Task: estimate the r²SCAN result for Li2CaMg10 (Fmmm, no. 69).
Answer: principal EFG component Vzz at the Li site -0.02 ×10²¹ V/m²

Task: estimate the r2SCAN+rVV10 result for Ba2AsS3Br (Pnma, no. 62).
Answer: principal EFG component Vzz at the As site -20.1 ×10²¹ V/m², η of the EFG at As 0.02, magnitude of e²qQ/h at the As site 151 MHz, As NQR frequency ν_NQR (highest line) 75.7 MHz, principal EFG component Vzz at the Br site -4.87 ×10²¹ V/m² and η of the EFG at Br 0.29

Q: What does r2SCAN+rVV10 give for CsRbZn2As2 (P-3m1)?
A: The principal EFG component Vzz at the As site is -6.26 ×10²¹ V/m², the η of the EFG at As is 0.00, the magnitude of e²qQ/h at the As site is 47.1 MHz and the As NQR frequency ν_NQR (highest line) is 23.5 MHz.

Q: What does r²SCAN give for TaNiCu (P-6m2)?
A: The principal EFG component Vzz at the Ta site is 8.65 ×10²¹ V/m², the η of the EFG at Ta is 0.00, the magnitude of e²qQ/h at the Ta site is 663 MHz, the Ta NQR frequency ν_NQR (highest line) is 142 MHz, the principal EFG component Vzz at the Ni site is 2.30 ×10²¹ V/m² and the η of the EFG at Ni is 0.00.

Task: estimate the r²SCAN result for Zr2Cu2Sn (Cmmm, no. 65).
Answer: principal EFG component Vzz at the Zr site -3.97 ×10²¹ V/m², η of the EFG at Zr 0.75, magnitude of e²qQ/h at the Zr site 16.9 MHz, Zr NQR frequency ν_NQR (highest line) 4.66 MHz, principal EFG component Vzz at the Cu site -4.15 ×10²¹ V/m² and η of the EFG at Cu 0.89

Q: What does r²SCAN give for Ti2CuH2 (I4/mmm)?
A: The principal EFG component Vzz at the Ti site is 0.30 ×10²¹ V/m², the η of the EFG at Ti is 0.00, the magnitude of e²qQ/h at the Ti site is 1.77 MHz, the Ti NQR frequency ν_NQR (highest line) is 0.379 MHz, the principal EFG component Vzz at the Cu site is 3.99 ×10²¹ V/m² and the η of the EFG at Cu is 0.00.

Q: What does r²SCAN give for Hf5NbRu6 (Immm)?
A: The principal EFG component Vzz at the Nb site is 0.36 ×10²¹ V/m², the η of the EFG at Nb is 0.46, the magnitude of e²qQ/h at the Nb site is 2.82 MHz and the Nb NQR frequency ν_NQR (highest line) is 0.462 MHz.

Task: estimate the r²SCAN result for CaScAu2Ga2 (P-3m1).
Answer: principal EFG component Vzz at the Ca site -1.40 ×10²¹ V/m², η of the EFG at Ca 0.00, magnitude of e²qQ/h at the Ca site 1.38 MHz, Ca NQR frequency ν_NQR (highest line) 0.296 MHz, principal EFG component Vzz at the Sc site 1.08 ×10²¹ V/m² and η of the EFG at Sc 0.00

Task: estimate the r²SCAN result for NiPdZn4 (C2/m, no. 12).
Answer: principal EFG component Vzz at the Ni site -0.79 ×10²¹ V/m², η of the EFG at Ni 0.88, magnitude of e²qQ/h at the Ni site 3.08 MHz, Ni NQR frequency ν_NQR (highest line) 1.73 MHz, principal EFG component Vzz at the Pd site -4.05 ×10²¹ V/m² and η of the EFG at Pd 0.75

Task: estimate the r²SCAN result for MgZnIn (P6_3/mmc, no. 194).
Answer: principal EFG component Vzz at the Zn site 0.25 ×10²¹ V/m², η of the EFG at Zn 0.00, magnitude of e²qQ/h at the Zn site 0.733 MHz, Zn NQR frequency ν_NQR (highest line) 0.220 MHz, principal EFG component Vzz at the In site 14.1 ×10²¹ V/m² and η of the EFG at In 0.00

Q: What does r²SCAN give for MoFe2Ni (P4/mmm, no. 123)?
A: The principal EFG component Vzz at the Mo site is 0.26 ×10²¹ V/m², the η of the EFG at Mo is 0.00, the magnitude of e²qQ/h at the Mo site is 0.140 MHz, the Mo NQR frequency ν_NQR (highest line) is 0.042 MHz, the principal EFG component Vzz at the Fe site is -1.03 ×10²¹ V/m² and the η of the EFG at Fe is 0.77.

Q: What does r²SCAN give for Ca2O(SO4) (C2/m, no. 12)?
A: The principal EFG component Vzz at the S site is -1.44 ×10²¹ V/m², the η of the EFG at S is 0.66, the magnitude of e²qQ/h at the S site is 2.41 MHz and the S NQR frequency ν_NQR (highest line) is 1.29 MHz.

Q: What does r2SCAN+rVV10 give for Cs5GeAs3 (Pnma, no. 62)?
A: The principal EFG component Vzz at the Ge site is 13.0 ×10²¹ V/m², the η of the EFG at Ge is 0.07, the magnitude of e²qQ/h at the Ge site is 61.7 MHz and the Ge NQR frequency ν_NQR (highest line) is 10.3 MHz.

Q: What does r²SCAN give for Y6PdAl2 (P4_2/mnm, no. 136)?
A: The principal EFG component Vzz at the Pd site is -0.50 ×10²¹ V/m², the η of the EFG at Pd is 0.67, the magnitude of e²qQ/h at the Pd site is 7.97 MHz, the Pd NQR frequency ν_NQR (highest line) is 2.23 MHz, the principal EFG component Vzz at the Al site is -0.63 ×10²¹ V/m² and the η of the EFG at Al is 0.38.

Task: estimate the r²SCAN result for Sr2RuNbO6 (I4/m, no. 87).
Answer: principal EFG component Vzz at the Sr site -2.49 ×10²¹ V/m², η of the EFG at Sr 0.00, magnitude of e²qQ/h at the Sr site 18.4 MHz, Sr NQR frequency ν_NQR (highest line) 3.07 MHz, principal EFG component Vzz at the Ru site -5.04 ×10²¹ V/m² and η of the EFG at Ru 0.00

Task: estimate the r2SCAN+rVV10 result for LiTl2RhCl6 (P-3m1).
Answer: principal EFG component Vzz at the Rh site 0.59 ×10²¹ V/m², η of the EFG at Rh 0.00, principal EFG component Vzz at the Cl site 17.1 ×10²¹ V/m², η of the EFG at Cl 0.11, magnitude of e²qQ/h at the Cl site 33.8 MHz and Cl NQR frequency ν_NQR (highest line) 16.9 MHz